Within DFT (r2SCAN), HgBaK2F6 (P21/c, No. 14) is found to have an energy above hull (E_hull) of 69 meV atom⁻¹, a cohesive energy (E_coh) of 3.82 eV/atom, a mass per unit volume of 4.58 g/cm³ and a ΔEf with SOC of -2.866 eV/atom. C10H6F3LiN6 (P-1) was studied in r²SCAN+rVV10, where its energy above hull (E_hull) equals 373 meV atom⁻¹, its cohesive energy (E_coh) equals 5.05 eV/atom and its mass per unit volume equals 1.48 g/cm³. Within r²SCAN+U, NpMnSr2O6 (P21/c, No. 14) is found to have an energy above hull (E_hull) of 3 meV atom⁻¹ and a mass per unit volume of 6.69 g/cm³. Cr2Ca3Ba3N8 (P212121, No. 19) was studied in DFT (r2SCAN), where its energy above hull (E_hull) equals 0.0 meV atom⁻¹, its cohesive energy (E_coh) equals 4.73 eV/atom and its mass per unit volume equals 4.61 g/cm³. SrMnO3 (P63mc) was studied in r²SCAN+U, where its energy above hull (E_hull) equals 49 meV atom⁻¹ and its mass per unit volume equals 5.02 g/cm³. RhNaCs2H6 (P-3m1, No. 164) was studied in DFT (r2SCAN), where its energy above hull (E_hull) equals 0.0 meV atom⁻¹, its cohesive energy (E_coh) equals 2.60 eV/atom and its mass per unit volume equals 3.41 g/cm³. Within DFT (r2SCAN), LiScPtGe (F-43m) is found to have an energy above hull (E_hull) of 0.0 meV atom⁻¹, a cohesive energy (E_coh) of 4.75 eV/atom, a mass per unit volume of 8.67 g/cm³ and a ΔEf with SOC of -0.950 eV/atom. AuYS2 (R-3m, No. 166) was studied in r²SCAN+rVV10, where its energy above hull (E_hull) equals 78 meV atom⁻¹, its cohesive energy (E_coh) equals 5.04 eV/atom, its mass per unit volume equals 5.53 g/cm³ and its ΔEf with SOC equals -1.447 eV/atom. Within DFT (r2SCAN), Sc2C (Pnnm, No. 58) is found to have an energy above hull (E_hull) of 92 meV atom⁻¹, a cohesive energy (E_coh) of 5.71 eV/atom and a mass per unit volume of 3.32 g/cm³. C8H6CdClN3O3S (P21, No. 4) was studied in r²SCAN+rVV10, where its energy above hull (E_hull) equals 251 meV atom⁻¹, its cohesive energy (E_coh) equals 4.88 eV/atom and its mass per unit volume equals 2.38 g/cm³. Within DFT (r2SCAN), GaTlLi2O4 (I-42m, No. 121) is found to have an energy above hull (E_hull) of 23 meV atom⁻¹, a cohesive energy (E_coh) of 4.15 eV/atom, a mass per unit volume of 6.15 g/cm³ and a ΔEf with SOC of -1.717 eV/atom. PuLi2RbI6 (R3, No. 146) was studied in r²SCAN+rVV10, where its energy above hull (E_hull) equals 50 meV atom⁻¹, its cohesive energy (E_coh) equals 3.07 eV/atom, its mass per unit volume equals 4.80 g/cm³ and its ΔEf with SOC equals -1.398 eV/atom.